Computed values

With MEAM (force field), we obtain for the Pt-Ni compound PtNi8 (space group I4/mmm) a volume of the unit cell of 205.1 Å³ and a number of atoms in the cell of 18.

Calculations on Nb3S4 (niobium sulfide) (space group P6_3/m) with PBEsol yield a volume of the unit cell (Z = 2) of 263.2 Å³.

Calculations on Mg4Sb2O9 (space group P-3c1) with HSE06 yield a unit cell volume of 325.5 Å³ and a number of atoms in the cell of 30.

Calculations on the Nb-Sn compound NbSn2 (space group Fddd) with r2SCAN yield a volume of the unit cell (Z = 16) of 1081 Å³.

Calculations on In2S (indium(I) sulfide) (space group C2/m) with HSEsol yield a volume of the conventional unit cell (12 atoms) of 298.1 Å³.

Calculations on the Y-Ru-Ni-Ga compound Y4Ru2NiGa (space group R-3m) with r2SCAN yield a unit cell volume (hexagonal axes) of 485.9 Å³, a number of atoms in the cell of 24 and a volume per atom of 20.24 Å³.

Calculations on Ba2Au3Pb4As (barium gold lead arsenide) (space group P-4m2) with rMS-RPBEl yield a unit cell volume of 290.6 Å³ and a number of formula units Z of 1.

Calculations on YAgO2 (yttrium silver oxide) (space group P6_3/mmc) with LDA yield a unit cell volume of 125.2 Å³ and a number of formula units Z of 2.

With r2SCAN, we obtain for A15 Nb3Ir a cell volume V of 136.4 Å³ and a number of atoms in the cell of 8.

With LDA, we obtain for SrRu2P2 (strontium ruthenium phosphide) (space group I4/mmm) a conventional cell volume (Z = 2) of 172.7 Å³ and a volume per atom of 17.27 Å³.

With r2SCAN+U, we obtain for Na2GeVO5 (space group P4/nmm) a unit cell volume (18 atoms) of 223.7 Å³ and a volume per atom of 12.43 Å³.

Calculations on Fe6Al2C (iron aluminum carbide) (space group Fm-3m) with r2SCAN yield a cell volume V (Z = 4) of 414.7 Å³.

With MACE-MPA-0 (machine-learned potential), we obtain for LaPdGaSi (lanthanum palladium gallium silicide) (space group Cmcm) a unit-cell volume of 334.8 Å³, a number of formula units Z of 4 and a volume per atom of 20.92 Å³.

With r2SCAN+rVV10, we obtain for Dy4Sb3 (dysprosium antimonide) (space group I-43d) a cell volume (28 atoms) of 757.1 Å³ and a volume per atom of 27.04 Å³.

With r2SCAN, we obtain for PtSnS (space group P213) a volume of the conventional unit cell (Z = 4) of 234.4 Å³.

Calculations on MgHgTe2 (space group R3m) with PBEsol yield a cell volume (hexagonal axes) of 408.5 Å³ and a number of atoms in the cell of 12.

Calculations on Sn3Si (space group P3m1) with PBE yield a unit cell volume of 386.6 Å³ and a number of atoms in the cell of 12.

With PBEsol, we obtain for AgBi2O3F (space group P2_1/m) a unit cell volume of 226.0 Å³ and a number of atoms in the cell of 14.

With r2SCAN, we obtain for LuGeO3Cl (space group C2/m) a cell volume V of 333.8 Å³ and a number of formula units Z of 4.

Calculations on LiZrAsO5 (space group C2/c) with AM05 yield a volume of the conventional unit cell of 437.8 Å³ and a number of atoms in the cell of 32.

With MACE-MPA-0 (machine-learned potential), we obtain for B4C (boron carbide) (space group Cm) a cell volume of 219.2 Å³ and a number of formula units Z of 6.

Calculations on TaTe4 (tantalum tetratelluride) (space group P4/mcc) with MACE-MPA-0 (machine-learned potential) yield a cell volume (Z = 2) of 297.7 Å³ and a volume per atom of 29.77 Å³.

With r2SCAN, we obtain for ZnSiO3 (zinc metasilicate) (space group Cm) a unit cell volume of 423.6 Å³ and a number of formula units Z of 6.

With LDA, we obtain for δ′-niobium nitride (space group P6_3/mmc) a conventional cell volume (4 atoms) of 40.63 Å³ and a volume per atom of 10.16 Å³.

With r2SCAN, we obtain for Ti2NbC2 (titanium niobium carbide) (space group C2/c) a conventional cell volume (20 atoms) of 250.8 Å³ and a volume per atom of 12.54 Å³.

With PBEsol, we obtain for the Zr-Co-Sn compound ZrCo4Sn (space group F-43m) a unit cell volume of 315.1 Å³ and a number of formula units Z of 4.

With SCAN, we obtain for ordered Sc0.5In0.5N (space group P-4m2) a volume of the unit cell of 60.16 Å³ and a number of atoms in the cell of 4.

With PET-OMAD-S (machine-learned potential), we obtain for AlB2-type YB2 (space group P6/mmm) a unit cell volume of 35.49 Å³ and a number of formula units Z of 1.

Calculations on ReTe2 (space group Pa-3) with r2SCAN yield a conventional cell volume of 282.0 Å³ and a number of formula units Z of 4.

With r2SCAN, we obtain for the Pd-Ag-Cu-In compound Pd2AgCu2In (space group P-6m2) a cell volume of 91.28 Å³ and a number of formula units Z of 1.

Calculations on ordered Sr0.5Ca0.5AgCuSi2 (space group C222) with HSE06 yield a unit-cell volume (20 atoms) of 368.4 Å³.

Calculations on ordered PbSnSe0.5S1.5 (space group I4/mmm) with PBEsol yield a unit cell volume (16 atoms) of 407.0 Å³ and a volume per atom of 25.44 Å³.